Calculations on Pt3Sn(111) on BN(110) (zinc blende structure) with r²SCAN+rVV10 yield a metal–substrate distance of 2.03 angstrom.
Calculations on CuZn(110)/Y2SiO5(001) with r²SCAN+rVV10 yield a metal–substrate distance of 2.44 angstrom.
With r²SCAN+rVV10, we obtain for Sb(0001) on LaAlO3(11−20) (rhombohedral perovskite structure) a metal–substrate distance of 2.58 angstrom.
With r²SCAN+rVV10, we obtain for Li(110)/YOF(0001) a metal–substrate distance of 1.70 angstrom.